DFT results

Compound	Space group	Method	Result
Sn2Au	No. 225	DFT (PBEsol)	cell volume V (Z = 4) 302.0 Å³
InBiK2O4	No. 10	r2SCAN meta-GGA	cell volume V (8 atoms) 127.8 Å³
AlCo	No. 166	DFT (PBE)	unit-cell volume (hexagonal axes) 155.8 Å³; number of atoms in the cell 12
Hg6Pr	No. 123	r2SCAN meta-GGA	volume of the unit cell (Z = 1) 182.4 Å³; volume per atom 26.06 Å³
α-Al2S3	No. 169	PET-OMAD-S+D3(BJ) (machine-learned potential)	unit-cell volume 594.0 Å³; number of formula units Z 6; volume per atom 19.80 Å³
InCrNbO7	P-1	r²SCAN+rVV10	conventional cell volume 315.0 Å³; number of formula units Z 2
FeTh2Sb2	No. 224	r2SCAN meta-GGA	conventional cell volume 274.9 Å³; number of formula units Z 2; volume per atom 27.49 Å³
TiPtBiO6	No. 149	r²SCAN+rVV10	volume of the conventional unit cell (Z = 2) 218.7 Å³
HfZr3Pd2	P4mm	HSE06 hybrid DFT	unit-cell volume 119.3 Å³; number of atoms in the cell 6
SnGe7Si4	No. 156	HSE06 hybrid DFT	cell volume V 273.8 Å³; number of formula units Z 1
Bi3PaBa2	No. 12	r2SCAN meta-GGA	unit-cell volume 967.7 Å³; number of formula units Z 4
Pd4RuTi5	No. 123	r2SCAN meta-GGA	volume of the conventional unit cell (10 atoms) 154.6 Å³
Na6Cu9(PO4)8	P-1	r²SCAN+U	unit cell volume 625.9 Å³; number of formula units Z 1
ZnCo3	No. 123	r2SCAN meta-GGA	unit cell volume 45.72 Å³; number of formula units Z 1
Ca2TiSnO6	P4/mmm	DFT (PBEsol)	volume of the unit cell 122.1 Å³; number of formula units Z 1
BeLiSb	No. 186	r2SCAN meta-GGA	unit cell volume 101.8 Å³; number of atoms in the cell 6
Al3PtLu3Ge2	No. 189	r2SCAN meta-GGA	volume of the unit cell 168.0 Å³; number of atoms in the cell 9; volume per atom 18.67 Å³
IrMgPb2O6	No. 12	HSE06 hybrid DFT	conventional cell volume (20 atoms) 249.2 Å³; volume per atom 12.46 Å³
Lu2O2Se	No. 164	vdW-DF-cx	volume of the unit cell 80.20 Å³; number of formula units Z 1; volume per atom 16.04 Å³
MgPbS2	P63mc	SCAN+rVV10	unit cell volume (Z = 2) 202.5 Å³; volume per atom 25.32 Å³
Ga3AlPBi3	No. 38	DFT-LDA	cell volume V (16 atoms) 443.2 Å³; volume per atom 27.70 Å³
RaCsSb	No. 62	r²SCAN+rVV10	volume of the unit cell 594.0 Å³; number of formula units Z 4; volume per atom 49.50 Å³
IrK2BrF5	No. 63	r2SCAN meta-GGA	unit cell volume 688.3 Å³; number of atoms in the cell 36
In7Cu2Sr3	No. 166	r2SCAN meta-GGA	unit cell volume (hexagonal axes, 36 atoms) 918.4 Å³; volume per atom 25.51 Å³